First-principles data

We ran r²SCANh on Laves phase CsBi₂ (No. 227) and found that its volume of the conventional unit cell is 933.8 Å³ and its number of formula units Z is 8.

We ran r²SCAN on the Cs-Rh-Hg-Pb compound Cs₂Rh₃Hg₂Pb₅ (No. 189) and found that its volume of the conventional unit cell (Z = 1) is 381.7 Å³ and its volume per atom is 31.81 Å³.

We ran r²SCAN on Heusler LiAg2In (Fm-3m) and found that its volume of the conventional unit cell is 283.7 Å³ and its number of formula units Z is 4.

We ran r²SCAN on the magnesium palladium boride Mg₂Pd₆B (No. 225) and found that its volume of the conventional unit cell is 522.7 Å³, its number of formula units Z is 4 and its volume per atom is 14.52 Å³.